Crystal	Space group	Theory	3p-projected electron count per S site in the occupied bands	VBM-referenced center of mass of the occupied S 3p partial DOS [eV]
trigonal CsUTaS6	P312	r2SCAN+rVV10	4.4	-1.85